[PET-OMAD-S (machine-learned potential)] AgCu3K4 (space group Pmm2): cell volume = 253.0 Å³, number of formula units Z = 1, volume per atom = 31.62 Å³
[PET-OMat-S+D3(BJ) (machine-learned potential)] La2Te2S (space group R-3m): cell volume (hexagonal axes) = 504.8 Å³, number of atoms in the cell = 15, volume per atom = 33.65 Å³
[r²SCAN] Co3MoN4 (space group R3m): cell volume (hexagonal axes, 24 atoms) = 223.2 Å³, volume per atom = 9.300 Å³
[r2SCAN+rVV10] Ba3SiF (space group C2/m): cell volume = 730.0 Å³, number of atoms in the cell = 20, volume per atom = 36.50 Å³
[GGA-PBE] Ca2NaSb3O10 (space group P4/mmm): cell volume = 230.1 Å³, number of formula units Z = 1
[GGA-PBEsol] Ag3Cr (space group I4/mmm): cell volume = 261.6 Å³, number of atoms in the cell = 16
[r²SCAN] Bi12YO20 (space group I23): cell volume = 1065 Å³, number of atoms in the cell = 66
[SevenNet-l3i5 (machine-learned potential)] ZrGd2O5 (space group Cmcm): cell volume = 529.3 Å³, number of formula units Z = 4